DFT results

Compound & Space group & Functional & Result \\
\hline
AlSe & R-3m & HSE06+D3(BJ) & volume of the unit cell (hexagonal axes) 285.4 Å³; number of formula units Z 6 \\
V-Mo compound V₅Mo₃ & Cmmm, no. 65 & r2SCAN meta-GGA & volume of the unit cell 225.5 Å³; number of atoms in the cell 16 \\
calcium yttrium arsenide Ca₂YAs₂ & R-3m, no. 166 & r2SCAN meta-GGA & volume of the unit cell (hexagonal axes, 15 atoms) 480.9 Å³ \\
Ba₄SnGeBi₄ & Cm, no. 8 & r2SCAN meta-GGA & volume of the unit cell 775.5 Å³; number of formula units Z 2 \\
copper tungsten oxide CuWO₄ & P2₁/c, no. 14 & r²SCAN+U & volume of the unit cell (Z = 2) 132.1 Å³ \\
Au-Ag compound Au₃Ag & I4/mmm, no. 139 & DFT-LDA & volume of the unit cell 131.9 Å³; number of formula units Z 2 \\
cerium silver bromide CeAg₂Br₈ & C2/m, no. 12 & r²SCAN+rVV10 & volume of the unit cell (Z = 2) 734.8 Å³ \\
nickel indium antimonide Ni₃In₂Sb & P-6m2, no. 187 & r2SCAN meta-GGA & volume of the unit cell 102.3 Å³; number of atoms in the cell 6; volume per atom 17.05 Å³ \\